Calculated properties

formula, symmetry, case, functional, remark, result
CaPb4Se5, I4/m, -, DFT-r2SCAN, -, hole effective mass m_h* harmonically averaged over directions 0.297 m0; median optical transition energy 3.249 eV
monoclinic C5H5NO3S, P2_1/c, at 1.5 GPa, rVV10, doubtful, hole effective mass m_h* harmonically averaged over directions 8.138 m0
orthorhombic Cl, Cmce, at 3 GPa, vdW-DF-cx, doubtful, hole effective mass m_h* harmonically averaged over directions 2.732 m0
monoclinic CsTaOBr2Cl2, C2, -, DFT-PBEsol, doubtful, hole effective mass m_h* harmonically averaged over directions 1.335 m0
LuSnSbO6, P312, -, r2SCAN+D3(BJ), doubtful, hole effective mass m_h* harmonically averaged over directions 2.927 m0
monoclinic Na2ZnSnSeS3, Cm, -, TASK, doubtful, hole effective mass m_h* harmonically averaged over directions 1.439 m0
monoclinic CdBe2SeS2, Cc, -, DFT-HSE06, -, hole effective mass m_h* harmonically averaged over directions 0.883 m0; mixing energy relative to CdBe2S3 and CdBe2Se3 in the Cc structure 18.52 meV atom⁻¹
orthorhombic RbKNb2O6, Amm2, 1 + 1 superlattice, LMBJ, doubtful, hole effective mass m_h* harmonically averaged over directions 2.005 m0
orthorhombic Zr3Pd3GeSi2, Imm2, -, WC, -, hole effective mass m_h* harmonically averaged over directions 0.574 m0
orthorhombic RuP4, C222_1, -, WC, -, hole effective mass m_h* harmonically averaged over directions 0.355 m0
tetragonal BaCa3Mg4Bi4H4, I4mm, -, TASK, -, hole effective mass m_h* harmonically averaged over directions 0.346 m0
C10H12O8, P-1, at 1 GPa, rVV10, doubtful, hole effective mass m_h* harmonically averaged over directions 4.931 m0